DFT results

compound & symmetry & theory & remark & result \\
\hline
Nb$_{6}$NaTe$_{8}$ & P$\bar{3}$ & r²SCAN & - & cell volume (Z = 1) 370.5 Å³; volume per atom 24.70 Å³ \\
LiSeSbS & Pm & r²SCANh+SOC & - & conventional cell volume 94.31 Å³; number of atoms in the cell 4 \\
Al$_{4}$CdSb$_{4}$Se & R3m & r²SCAN & - & unit cell volume (hexagonal axes) 881.6 Å³; number of formula units Z 3; volume per atom 29.39 Å³ \\
GaSc$_{6}$Si & P$\bar{6}$m2 & PBEsol & - & unit cell volume (8 atoms) 157.6 Å³ \\
Ni$_{4}$Au$_{2}$Pt & Cmmm & PBEsol & - & conventional cell volume (14 atoms) 187.3 Å³; volume per atom 13.38 Å³ \\
NiCo$_{2}$Hf$_{3}$Si$_{3}$ & P3m1 & MACE-MPA-0 (machine-learned potential) & - & volume of the unit cell (9 atoms) 147.2 Å³; volume per atom 16.36 Å³ \\
Au$_{2}$Pd$_{9}$Mn & P4/mmm & PBEsol & - & cell volume 178.1 Å³; number of formula units Z 1 \\
Ba$_{3}$SiO & I4/mcm & r²SCAN & - & cell volume V (20 atoms) 617.0 Å³ \\
MoHfN$_{2}$ & P$\bar{6}$m2 & MACE-MPA-0 (machine-learned potential) & doubtful: it relaxed to a cell whose proportions differ from the given one's by over 8% & cell volume V (Z = 1) 43.50 Å³ \\
ZrCd2 & Fd-3m & LDA & - & cell volume V (24 atoms) 484.0 Å³ \\
ThCaBr$_{6}$ & Pmma & rVV10 & - & unit cell volume 472.8 Å³; number of atoms in the cell 16 \\
CuBa$_{2}$HgO$_{4}$ & P4/mmm & r²SCAN & - & volume of the conventional unit cell 145.5 Å³; number of formula units Z 1 \\
Zn$_{3}$Sn$_{2}$MgO$_{6}$ & P4mm & LDA & - & volume of the conventional unit cell 170.9 Å³; number of formula units Z 1 \\
Fe6Co & R-3m & r²SCAN & - & cell volume V (hexagonal axes, 21 atoms) 242.3 Å³; volume per atom 11.54 Å³ \\
yttrium(III) fluoride & Pnma & SevenNet-l3i5+D3(BJ) (machine-learned potential) & doubtful: it relaxed to a cell whose proportions differ from the given one's by over 8% & conventional cell volume 197.0 Å³; number of formula units Z 4; volume per atom 12.31 Å³ \\
Fe$_{3}$VSe$_{4}$ & P$\bar{4}$3m & PBEsol & - & volume of the conventional unit cell (Z = 1) 161.6 Å³ \\
Pd$_{2}$ZrGe$_{3}$ & I4/mmm & PBEsol & - & unit cell volume 415.0 Å³; number of formula units Z 4 \\
AlVTe2O8 & P21/c & SCAN & - & unit cell volume (48 atoms) 618.2 Å³; volume per atom 12.88 Å³ \\
AgGaSeSO8 & Cm & r²SCAN & - & cell volume 307.2 Å³; number of formula units Z 2 \\
WHfN$_{2}$O$_{2}$ & Pc & PBEsol & - & volume of the conventional unit cell (12 atoms) 128.6 Å³; volume per atom 10.72 Å³ \\
HfInAuO$_{5}$ & P2$_{1}$/c & r²SCAN & - & unit cell volume 432.0 Å³; number of atoms in the cell 32 \\
CsK2OCl & P4/mbm & SevenNet-l3i5 (machine-learned potential) & - & unit cell volume 316.7 Å³; number of formula units Z 2 \\
AlInSe$_{2}$ & C2/m & r²SCAN+rVV10 & - & cell volume V 454.4 Å³; number of formula units Z 4 \\
AuYS$_{2}$ & R$\bar{3}$m & HSE06 & - & unit cell volume (hexagonal axes) 322.8 Å³; number of formula units Z 3 \\
Pb$_{4}$CdTe$_{5}$ & I4/mmm & LDA & - & conventional cell volume (Z = 2) 625.2 Å³ \\
In$_{8}$AuAg$_{3}$ & P422 & r²SCAN & - & unit-cell volume 268.2 Å³; number of atoms in the cell 12 \\
tricalcium diphosphide & R$\bar{3}$c & r²SCAN & - & unit cell volume (hexagonal axes) 870.0 Å³; number of formula units Z 6 \\
α-ThSi2-type lanthanum digermanide & I4$_{1}$/amd & PET-MAD-S 1.6 (machine-learned potential) & - & unit-cell volume 282.7 Å³; number of atoms in the cell 12 \\
In$_{4}$Sb$_{3}$As & P$\bar{4}$3m & HSE06+D3 & - & unit cell volume 254.5 Å³; number of atoms in the cell 8 \\
CdPdYGe$_{2}$ & I$\bar{4}$m2 & r²SCAN & - & unit cell volume (10 atoms) 194.4 Å³ \\
Sn$_{3}$ZrSe$_{8}$ & R$\bar{3}$m & HSE06+D3(BJ) & - & unit cell volume (hexagonal axes) 899.0 Å³; number of atoms in the cell 36; volume per atom 24.97 Å³ \\
trifluorosulfonium tetrafluoroborate & P2$_{1}$3 & HSE06+D3 & - & conventional cell volume (Z = 4) 528.1 Å³; volume per atom 14.67 Å³ \\